Calculated properties

Ba3Nb2O7 [I4/mmm, tetragonal] by hybrid DFT (HSE06) → cell volume (24 atoms) 358.6 Å³